{"compound": "Pb3Y5", "space_group": "P63/mcm", "method": "BEEF-vdW", "unit cell volume (Z = 2) [Å³]": 477.8, "volume per atom [Å³]": 29.86}
{"compound": "ZnPt3O4", "space_group": "Pm-3n", "method": "DFT (PBE)", "unit cell volume [Å³]": 194.6, "number of atoms in the cell": 16}
{"compound": "PbZnSeTe", "space_group": "P2/m", "method": "PET-OMat-S (machine-learned potential)", "unit cell volume (Z = 2) [Å³]": 216.1}
{"compound": "SrAs3", "space_group": "C2/m", "method": "HISS+SOC", "unit cell volume [Å³]": 404.5, "number of formula units Z": 4, "volume per atom [Å³]": 25.28}
{"compound": "CoCsO2", "space_group": "Fd-3m", "method": "MACE-MPA-0 (machine-learned potential)", "unit cell volume (Z = 8) [Å³]": 626.7}
{"compound": "ZnGeSiO5", "space_group": "P2/c", "method": "r2SCAN meta-GGA", "unit cell volume [Å³]": 477.4, "number of atoms in the cell": 32}
{"compound": "MgMn2Se4", "space_group": "Fd-3m", "method": "DFT-LDA", "unit cell volume (Z = 8) [Å³]": 1093, "volume per atom [Å³]": 19.51}
{"compound": "Mo4N3", "space_group": "I4/mmm", "method": "AM05", "unit cell volume (Z = 2) [Å³]": 149.8}
{"compound": "WK3N3", "space_group": "Cmcm", "method": "r2SCAN meta-GGA", "unit cell volume [Å³]": 556.4, "number of atoms in the cell": 28, "volume per atom [Å³]": 19.87}
{"compound": "Sr2SiMnO6", "space_group": "P-3m1", "method": "DFT (PBEsol)", "remark": "not the ground state", "unit cell volume [Å³]": 118.2, "number of atoms in the cell": 10}
{"compound": "AlCu6Mo", "space_group": "P4/mmm", "method": "r2SCAN+rVV10", "unit cell volume (8 atoms) [Å³]": 98.94}
{"compound": "SnCdK2", "space_group": "Cmcm", "method": "r2SCAN+rVV10", "unit cell volume [Å³]": 588.6, "number of formula units Z": 4}
{"compound": "SnS", "space_group": "P4/m", "method": "r2SCAN+rVV10", "unit cell volume [Å³]": 469.1, "number of formula units Z": 8, "volume per atom [Å³]": 29.32}
{"compound": "HfSe2IBr", "space_group": "C2", "method": "rVV10", "unit cell volume (Z = 4) [Å³]": 609.2}
{"compound": "Cd2SeTe", "space_group": "R3m", "method": "bond-order (force field)", "unit cell volume (hexagonal axes) [Å³]": 367.9, "number of formula units Z": 3, "volume per atom [Å³]": 30.66}
{"compound": "TiHf", "space_group": "P4/mmm", "method": "DFT (PBEsol)", "unit cell volume [Å³]": 38.08, "number of formula units Z": 1, "volume per atom [Å³]": 19.04}
{"compound": "Ga2TeSe", "space_group": "P-6m2", "method": "MACE-MPA-0+D3(BJ) (machine-learned potential)", "unit cell volume [Å³]": 216.3, "number of formula units Z": 2, "volume per atom [Å³]": 27.04}
{"compound": "TiAg3", "space_group": "P4/nmm", "method": "r2SCAN meta-GGA", "unit cell volume (Z = 2) [Å³]": 137.7}
{"compound": "TlMoO6P", "space_group": "Fddd", "method": "r2SCAN meta-GGA", "unit cell volume [Å³]": 2161, "number of atoms in the cell": 144}
{"compound": "Mg2K2Si2O7", "space_group": "P-31m", "method": "SCAN", "unit cell volume [Å³]": 145.8, "number of atoms in the cell": 13}
{"compound": "Sn4Au5Cu", "space_group": "I4", "method": "r2SCAN meta-GGA", "unit cell volume [Å³]": 415.2, "number of formula units Z": 2, "volume per atom [Å³]": 20.76}
{"compound": "GaMgAgTe3", "space_group": "Cm", "method": "r2SCAN+rVV10", "unit cell volume (Z = 2) [Å³]": 375.7}
{"compound": "ZnHg2Se3", "space_group": "I-4m2", "method": "DFT (PBE)", "unit cell volume (Z = 2) [Å³]": 337.8}
{"compound": "CrOBr", "space_group": "Pmmn", "method": "r2SCAN+rVV10", "unit cell volume (6 atoms) [Å³]": 103.9}
{"compound": "Ga4InAs5", "space_group": "Imm2", "method": "DFT (PBE)", "unit cell volume [Å³]": 500.3, "number of formula units Z": 2}
{"compound": "Mn3O10P2", "space_group": "P-1", "method": "r2SCAN+U", "unit cell volume (Z = 1) [Å³]": 163.9}
{"compound": "ordered Cs0.5Rb0.5ScS2", "space_group": "Pm", "method": "r2SCAN meta-GGA", "unit cell volume (8 atoms) [Å³]": 202.1}
{"compound": "Zn4Ir2Ni3GeSb", "space_group": "P3m1", "method": "r2SCAN meta-GGA", "unit cell volume [Å³]": 155.1, "number of formula units Z": 1}
{"compound": "Au3V", "space_group": "P63/mmc", "method": "CHGNet 0.3.0 (machine-learned potential)", "remark": "not the ground state", "unit cell volume (8 atoms) [Å³]": 136.9}
{"compound": "RhCoHf2", "space_group": "P4/mmm", "method": "r2SCAN meta-GGA", "unit cell volume [Å³]": 64.69, "number of atoms in the cell": 4}
{"compound": "Zr4Ta3Hf", "space_group": "Cmmm", "method": "r2SCAN meta-GGA", "unit cell volume [Å³]": 335.1, "number of atoms in the cell": 16, "volume per atom [Å³]": 20.95}
{"compound": "ZnGePAs", "space_group": "P3m1", "method": "PET-OMAD-S (machine-learned potential)", "unit cell volume (Z = 1) [Å³]": 84.82}